First-principles data

Calculations on monoclinic MnGaAlTe3Se in P2, #3 with r²SCAN+rVV10 yield a total magnetic moment per formula unit of 0.00 μB. With r²SCAN+rVV10, we obtain for tetragonal Ti8Nb in I4/mmm, #139 a total magnetic moment per formula unit of 0.00 μB. Calculations on trigonal Fe4AlGe in P3m1, #156 with OFR2 yield a total magnetic moment per formula unit of 0.00 μB. Calculations on rhombohedral Ge4TeSe3 in R3m, #160 with r²SCAN+rVV10 yield a total magnetic moment per formula unit of 0.00 μB. Calculations on tetragonal FeCo6Pt7 in P4/mmm, #123 with DFT-PBE (remark: another spin order may be lower) yield a total magnetic moment per formula unit of 17.20 μB. With r²SCAN+rVV10, we obtain for cubic Pr4InTe3 in Pm-3m, #221 (remark: 4f moments left out) a total magnetic moment per formula unit of 0.00 μB. Calculations on rhombohedral Pd3PbBiS2 in R-3m, #166 with DFT (r2SCAN) yield a total magnetic moment per formula unit of 0.00 μB. Calculations on ThTiCl8 in C2 with r²SCAN+rVV10 yield a total magnetic moment per formula unit of 0.00 μB. Calculations on rhombohedral Cr6WO12 in R-3, #148 with DFT (r2SCAN) yield a total magnetic moment per formula unit of 0.00 μB. Calculations on tetragonal Be7CdSn8Sb16 in I-4, #82 with HSEsol yield a total magnetic moment per formula unit of 0.00 μB. With DFT (r2SCAN), we obtain for hexagonal LaMn2Ni3 in P6/mmm, #191 a total magnetic moment per formula unit of 8.49 μB. Calculations on monoclinic LiGaI3 in C2/m, #12 with r²SCAN+rVV10 yield a total magnetic moment per formula unit of 0.00 μB. With r²SCAN+rVV10, we obtain for trigonal LiMg3IrPtGa2 in P-3m1, #164 a total magnetic moment per formula unit of 0.00 μB. With DFT (r2SCAN), we obtain for EuMg2 in P63/mmc (remark: the magnetic order is undecided) a total magnetic moment per formula unit of 0.00 μB. With v2-sregTM, we obtain for cubic Ba2MgRhO6 in Fm-3m, #225 (remark: not the ground state) a total magnetic moment per formula unit of 2.99 μB. Calculations on Ce3ON2 in Immm with DFT (r2SCAN) yield a total magnetic moment per formula unit of 0.00 μB. Calculations on monoclinic FeRhIr4 in C2/m, #12 with DFT (r2SCAN) yield a total magnetic moment per formula unit of 0.00 μB. Calculations on monoclinic LiTaSi2O7 in P2_1, #4 with DFT (r2SCAN) yield a total magnetic moment per formula unit of 0.00 μB. Calculations on cubic Nd2Ti2O7 in Fd-3m, #227 with hybrid DFT (HSE06) (remark: 4f moments left out) yield a total magnetic moment per formula unit of 0.00 μB. Calculations on tetragonal Sc5Rh4Ge10 in P4/mbm, #127 with DFT (r2SCAN) yield a total magnetic moment per formula unit of 0.00 μB. With r²SCANh, we obtain for CdMnTe2 in R3m a total magnetic moment per formula unit of 0.00 μB. Calculations on PtSnSi in P4/nmm with r²SCAN+rVV10 yield a total magnetic moment per formula unit of 0.00 μB. Calculations on monoclinic K4RuO4 in C2/m, #12 with DFT (r2SCAN) (remark: another spin order may be lower) yield a total magnetic moment per formula unit of 2.00 μB. With DFT (r2SCAN), we obtain for V6Cr5Fe in Immm a total magnetic moment per formula unit of 2.69 μB.